Simulation summary

Q: What does DFT (r2SCAN) give for a ScNi₂/cadmium telluride (001) Schottky junction?
A: The interfacial energy σ is 0.34 J/m².

Q: What does DFT (r2SCAN) give for VIr on 3C-SiC(110)?
A: The interfacial energy σ is 2.44 J/m².